formula & space group & case & method & remark & result \\
\hline
AgCd$_{2}$GaSe$_{4}$ & I$\bar{4}$2m, no. 121 & p-type transport & r²SCAN+SOC & The undoped crystal's own electrons and holes change the coefficient by 10 μV/K or more up to 10¹⁸ per cm³ at 900 K, and the second set's often at heavier doping and lower temperature too. Those values hang on the gap, and on giving electrons and holes the same relaxation time. r2SCAN usually makes a gap too narrow. HSE06 gives these bands a gap of 1.39 eV & thermopower S with 1e+18 carriers/cm³ at 900 K 509 uV/K; thermopower S with 1e+19 carriers/cm³ at 900 K 511 uV/K; thermopower S with 1e+20 carriers/cm³ at 900 K 322 uV/K; thermopower S with 1e+21 carriers/cm³ at 900 K 156 uV/K \\
CuPt-ordered As$_{2}$GaIn & - & n-type carriers & r²SCAN+SOC & The undoped crystal's own electrons and holes change the coefficient by 10 μV/K or more up to 10¹⁸ per cm³ at 600 K and up to 10¹⁹ at 900 K, and the second set's often at heavier doping and lower temperature too. Those values hang on the gap, and on giving electrons and holes the same relaxation time. r2SCAN usually makes a gap too narrow. HSE06 gives these bands a gap of 0.38 eV & thermopower S with 1e+18 carriers/cm³ at 900 K -88 uV/K; thermopower S with 1e+19 carriers/cm³ at 900 K -114 uV/K \\
InSb2S4F & #12 & holes in the valence band & r²SCAN+SOC & - & thermopower S with 1e+18 carriers/cm³ at 900 K 724 uV/K; thermopower S with 1e+19 carriers/cm³ at 900 K 528 uV/K; thermopower S with 1e+20 carriers/cm³ at 900 K 332 uV/K; thermopower S with 1e+21 carriers/cm³ at 900 K 154 uV/K \\
rock-salt PbTe & Fm$\bar{3}$m, no. 225 & n-type carriers & r²SCAN+SOC & The undoped crystal's own electrons and holes change the coefficient by 10 μV/K or more up to 10¹⁸ per cm³ at 300 K, up to 10¹⁹ at 600 K and up to 10¹⁹ at 900 K, and the second set's often at heavier doping and lower temperature too. Those values hang on the gap, and on giving electrons and holes the same relaxation time. r2SCAN usually makes a gap too narrow. HSE06 gives these bands a gap of 0.19 eV & thermopower S with 1e+18 carriers/cm³ at 900 K -9 uV/K; thermopower S with 1e+19 carriers/cm³ at 900 K -69 uV/K; thermopower S with 1e+20 carriers/cm³ at 900 K -128 uV/K \\
GeO$_{8}$Zr$_{3}$ & I$\bar{4}$2m, no. 121 & p-type transport & HSE06+SOC & - & thermopower S with 1e+18 carriers/cm³ at 900 K 850 uV/K; thermopower S with 1e+19 carriers/cm³ at 900 K 652 uV/K; thermopower S with 1e+20 carriers/cm³ at 900 K 454 uV/K; thermopower S with 1e+21 carriers/cm³ at 900 K 259 uV/K \\
orthorhombic Ag$_{2}$O$_{4}$S & - & n-type carriers & r²SCAN+SOC & - & thermopower S with 1e+18 carriers/cm³ at 900 K -542 uV/K; thermopower S with 1e+19 carriers/cm³ at 900 K -345 uV/K; thermopower S with 1e+20 carriers/cm³ at 900 K -162 uV/K \\
BeS$_{2}$Zn & Pna2$_{1}$, no. 33 & p-type transport & HSE06+SOC & - & thermopower S with 1e+18 carriers/cm³ at 900 K 711 uV/K; thermopower S with 1e+19 carriers/cm³ at 900 K 513 uV/K; thermopower S with 1e+20 carriers/cm³ at 900 K 319 uV/K; thermopower S with 1e+21 carriers/cm³ at 900 K 146 uV/K \\
La$_{2}$O$_{6}$S & C2/c, no. 15 & p-type transport & r²SCAN+SOC & - & thermopower S with 1e+18 carriers/cm³ at 900 K 847 uV/K; thermopower S with 1e+19 carriers/cm³ at 900 K 649 uV/K; thermopower S with 1e+20 carriers/cm³ at 900 K 450 uV/K; thermopower S with 1e+21 carriers/cm³ at 900 K 251 uV/K \\
GeAsP & P21 & holes & r²SCAN+SOC & The undoped crystal's own electrons and holes change the coefficient by 10 μV/K or more up to 10¹⁸ per cm³ at 900 K, and the second set's often at heavier doping and lower temperature too. Those values hang on the gap, and on giving electrons and holes the same relaxation time. r2SCAN usually makes a gap too narrow. HSE06 gives these bands a gap of 1.42 eV & thermopower S with 1e+18 carriers/cm³ at 900 K 670 uV/K; thermopower S with 1e+19 carriers/cm³ at 900 K 510 uV/K; thermopower S with 1e+20 carriers/cm³ at 900 K 315 uV/K; thermopower S with 1e+21 carriers/cm³ at 900 K 140 uV/K \\
Ba$_{8}$Bi$_{4}$F$_{2}$O & I4/mmm, no. 139 & n-type carriers & HSE06+SOC & - & thermopower S with 1e+18 carriers/cm³ at 900 K 50 uV/K; thermopower S with 1e+19 carriers/cm³ at 900 K -205 uV/K; thermopower S with 1e+20 carriers/cm³ at 900 K -172 uV/K \\
Rb2SiF6 & Fm-3m & electrons & r²SCAN+SOC & - & thermopower S with 1e+18 carriers/cm³ at 900 K -557 uV/K; thermopower S with 1e+19 carriers/cm³ at 900 K -360 uV/K; thermopower S with 1e+20 carriers/cm³ at 900 K -174 uV/K \\
scheelite-type MoO$_{4}$Pb & - & p-type transport & HSE06+SOC & - & thermopower S with 1e+18 carriers/cm³ at 900 K 789 uV/K; thermopower S with 1e+19 carriers/cm³ at 900 K 591 uV/K; thermopower S with 1e+20 carriers/cm³ at 900 K 392 uV/K; thermopower S with 1e+21 carriers/cm³ at 900 K 195 uV/K \\
AuLa$_{2}$OP$_{2}$ & C2/m, no. 12 & p-type transport & r²SCAN+SOC & The undoped crystal's own electrons and holes change the coefficient by 10 μV/K or more up to 10¹⁹ per cm³ at 300 K, up to 10²⁰ at 600 K and up to 10²⁰ at 900 K, and the second set's often at heavier doping and lower temperature too. Those values, of which some even have their sign reversed, hang on the gap, and on giving electrons and holes the same relaxation time. r2SCAN usually makes a gap too narrow. HSE06 gives these bands a gap of 0.18 eV & thermopower S with 1e+18 carriers/cm³ at 900 K -16 uV/K; thermopower S with 1e+19 carriers/cm³ at 900 K -9 uV/K; thermopower S with 1e+20 carriers/cm³ at 900 K 47 uV/K; thermopower S with 1e+21 carriers/cm³ at 900 K 45 uV/K \\
O$_{8}$PtS$_{2}$ & C2/m, no. 12 & p-type transport & HSE06+SOC & The holes are so heavy that they may hop rather than move in bands, which the calculation assumes & thermopower S with 1e+18 carriers/cm³ at 900 K 821 uV/K; thermopower S with 1e+19 carriers/cm³ at 900 K 623 uV/K; thermopower S with 1e+20 carriers/cm³ at 900 K 424 uV/K; thermopower S with 1e+21 carriers/cm³ at 900 K 221 uV/K \\
LaPPd & P6$_{3}$/mmc, no. 194 & p-type transport & r²SCAN+SOC & The undoped crystal's own electrons and holes change the coefficient by 10 μV/K or more up to 10²⁰ per cm³ at 300 K, up to 10²¹ at 600 K and up to 10²¹ at 900 K, and the second set's often at heavier doping and lower temperature too. Those values, of which some even have their sign reversed, hang on the overlap, and on giving electrons and holes the same relaxation time. r2SCAN can close a real gap. HSE06 gives these bands no gap & thermopower S with 1e+20 carriers/cm³ at 900 K -4 uV/K; thermopower S with 1e+21 carriers/cm³ at 900 K 21 uV/K \\
KScS2 & R-3m & holes & r²SCAN+SOC & - & thermopower S with 1e+18 carriers/cm³ at 900 K 693 uV/K; thermopower S with 1e+19 carriers/cm³ at 900 K 495 uV/K; thermopower S with 1e+20 carriers/cm³ at 900 K 300 uV/K; thermopower S with 1e+21 carriers/cm³ at 900 K 122 uV/K \\